DFT results

H_i at the C54-TiSi2(311)/Si(111) interface, 0.43×10¹⁴/cm²; r2SCAN (remark: the contact is strongly strained; an idealized interface; this method failed its lab check); interface segregation energy E_seg with respect to bulk Si: -1.41 eV; segregation energy from bulk C54-TiSi2: -0.25 eV
C_Ge or C_Si at the interface between Si and the Si0.75Ge0.25(001) substrate, 1.66×10¹⁴/cm²; r2SCAN (remark: the alloy is an ordered stand-in); E(solute at interface) − E(solute in bulk Si0.75Ge0.25): -0.09 eV; interface segregation energy E_seg with respect to bulk Si: -0.04 eV; partitioning energy (bulk Si minus bulk Si0.75Ge0.25): -0.05 eV; change in the band offsets of Si relative to Si0.75Ge0.25: 0.01 eV
Sb segregated at the SiO2/Si(111) interface on the Si site, abrupt interface model, 1.95×10¹⁴/cm²; HSE06 (remark: a nearly equal site gives another shift; an idealized interface; this method failed its lab check); interface segregation energy E_seg with respect to bulk Si: -0.02 eV
Co in place of Ti at the interface of C49-TiSi2(010) on Si(001), 0.84×10¹⁴ per cm²; r2SCAN (remark: another sort of site lies lower; the contact is strongly strained; an idealized interface; this method failed its lab check); energy change on moving the dopant from bulk C49-TiSi2 to the interface: -1.51 eV